DFT results

NbZn3/Si (110) Schottky contact by r²SCAN with HSE06 band edges (remark: this method failed its lab check) → n-type barrier height 0.40 eV, p-type barrier height 0.72 eV
Cu (111) contact to RbNdS2 (0001) by r²SCAN+rVV10 with HSE06 band edges (remark: this method failed a lab check: a barrier's change between two metals on one substrate; 4f levels left out) → n-type barrier height 2.80 eV, p-type barrier height 0.28 eV
Nb3Au/BP (001) Schottky contact by r²SCAN with HSE06 band edges (remark: this method failed its lab check) → n-type barrier height 1.04 eV, p-type barrier height 0.91 eV
TiGe2/GaP (100) Schottky contact by r²SCAN with HSE06 band edges (remark: this method failed a lab check: a barrier's change between two contacts on one III–V crystal; this method failed a lab check: a barrier's change between two nitrides or other such compounds on Si or Ge) → n-type barrier height 1.14 eV, p-type barrier height 1.10 eV
Bi3Se4 (0001) contact to cubic CdS (111)A by r²SCAN+rVV10 with HSE06 band edges (remark: this method failed a lab check: a barrier's change between two metals on one substrate) → n-type barrier height 0.02 eV, p-type barrier height 2.09 eV
ZrB12 on BP(110) by r²SCAN with HSE06 band edges (remark: this method failed its lab check) → n-type barrier height 1.15 eV, p-type barrier height 0.80 eV
Ag (110) contact to AlAs (110) by r²SCAN+rVV10 with HSE06 band edges (remark: this method failed a lab check: a barrier's change between two metals on one substrate) → n-type barrier height 0.99 eV, p-type barrier height 0.99 eV
Ni(001) on K-ended KMgF3(001) (cubic perovskite structure) by r²SCAN+rVV10 with HSE06 band edges → n-type barrier height 5.53 eV
RuAl (100) contact to NaLuS2 (0001), fit 4 by r²SCAN+rVV10 with HSE06 band edges (remark: this method failed a lab check: a barrier's change between two metals on one substrate) → n-type barrier height 0.675 eV, p-type barrier height 2.57 eV
Si-ended La2SiO5 (010)/Ni (111) interface by r²SCAN+rVV10 with HSE06 band edges → n-type barrier height 2.40 eV
substitutional Sc on the Pt site at the PtSi(001)/Si(001) interface, 0.84×10¹⁴/cm² by hybrid DFT (HSE06) (remark: another sort of site lies lower; an idealized interface; the same calculation in r2SCAN failed its lab check) → electron Schottky barrier height 0.97 eV, Schottky barrier height to p-type material, φBp 0.18 eV
ScIr2 on AlN(10-10) by r²SCAN with HSE06 band edges (remark: this method failed its lab check) → n-type barrier height 2.90 eV, p-type barrier height 2.71 eV
Zr3Al3C5 (0001) contact to SrBi2Ta2O9 (100) by r²SCAN+rVV10 with HSE06 band edges (remark: this method failed a lab check: a barrier's change between two metals on one substrate) → n-type barrier height 0.376 eV, p-type barrier height 3.36 eV
Ni2Si (101) contact to MnTe (0001) by r²SCAN+rVV10 with HSE06 band edges (remark: this method failed a lab check: a barrier's change between two metals on one substrate) → n-type barrier height 0.994 eV, p-type barrier height 0.0715 eV
MoSi2 (001) contact to cubic La2O3 (110) by r²SCAN+rVV10 with HSE06 band edges (remark: this method failed a lab check: a barrier's change between two metals on one substrate) → n-type barrier height 1.79 eV, p-type barrier height 3.12 eV
ZrOs2/SiGe (110) Schottky contact by r²SCAN with HSE06 band edges (remark: this method failed its lab check) → n-type barrier height 0.47 eV, p-type barrier height 0.57 eV
MoSi2/Ga2AsSb (110) Schottky contact by r²SCAN with HSE06 band edges (remark: this method failed a lab check: a barrier's change between two contacts on one III–V crystal; this method failed a lab check: a barrier's change between two nitrides or other such compounds on Si or Ge) → n-type barrier height 0.09 eV, p-type barrier height 0.33 eV
Mg-ended KMgF3 (001)/Zn (0001) interface by r²SCAN+rVV10 with HSE06 band edges → n-type barrier height 4.65 eV
MoSi2/Cd2SeTe (110) Schottky contact by r²SCAN with HSE06 band edges (remark: this method failed a lab check: a barrier's change between two contacts on one III–V crystal; this method failed a lab check: a barrier's change between two nitrides or other such compounds on Si or Ge) → n-type barrier height -0.07 eV, p-type barrier height 1.16 eV
Pd/BAs (001) Schottky contact by r²SCAN with HSE06 band edges (remark: this method failed a lab check: a barrier's change between two contacts on one III–V crystal; this method failed a lab check: a barrier's change between two nitrides or other such compounds on Si or Ge) → n-type barrier height 1.43 eV, p-type barrier height 0.332 eV
Pd3Sn/In2AsP (001) Schottky contact by r²SCAN with HSE06 band edges (remark: this method failed its lab check) → n-type barrier height 0.01 eV, p-type barrier height 0.74 eV
Er3Si5 on InGaP2(001) by r²SCAN with HSE06 band edges (remark: this method failed a lab check: a barrier's change between two contacts on one III–V crystal; this method failed a lab check: a barrier's change between two nitrides or other such compounds on Si or Ge; 4f levels left out) → n-type barrier height 0.43 eV, p-type barrier height 1.31 eV
La(111) on Mg-ended KMgF3(001) (cubic perovskite structure) by r²SCAN+rVV10 with HSE06 band edges → n-type barrier height 2.53 eV
ML WSe2 covered by a-Ca0.6Si0.4O1.4 by r²SCAN with hybrid band edges (remark: a learned potential made the glass; this method failed its lab check) → CBO (Ca0.6Si0.4O1.4 relative to WSe2) 2.675 eV, VBO (hole barrier) 2.337 eV
Ti3Pd5/3C-SiC (110) Schottky contact by r²SCAN with HSE06 band edges (remark: this method failed its lab check) → n-type barrier height 0.34 eV, p-type barrier height 1.88 eV
P63/mmc Nd(0001) on P63mc ZnO(0001)A by r²SCAN+rVV10 with HSE06 band edges (remark: this method failed a lab check: a barrier's change between two metals on one substrate; 4f levels left out) → n-type barrier height 0.306 eV, p-type barrier height 2.22 eV
MoO3 (100)/Ni (111) interface by r²SCAN+rVV10 with HSE06 band edges → n-type barrier height 0.382 eV
Pt (110) contact to YScO3 (001), fit 2 by r²SCAN+rVV10 with HSE06 band edges (remark: this method failed a lab check: a barrier's change between two metals on one substrate) → n-type barrier height 4.57 eV, p-type barrier height 1.74 eV
MgO (001)/Co (0001) interface by r²SCAN+rVV10 with HSE06 band edges → n-type barrier height 3.46 eV
hexagonal Co (10-10) contact to PbBrF (001), fit 2 by r²SCAN+rVV10 with HSE06 band edges (remark: this method failed a lab check: a barrier's change between two metals on one substrate) → n-type barrier height 1.21 eV, p-type barrier height 2.06 eV
ML GaS/Ni (100) by r²SCAN+rVV10 with HSE06 band edges (remark: this method failed a lab check: a barrier's change between two contacts, against spectra) → n-type barrier height 0.857 eV, p-type barrier height 2.42 eV
PtCoO2 (0001) contact to Sr2GeSe4 (010) by r²SCAN+rVV10 with HSE06 band edges (remark: this method failed a lab check: a barrier's change between two metals on one substrate) → n-type barrier height 0.201 eV, p-type barrier height 2.43 eV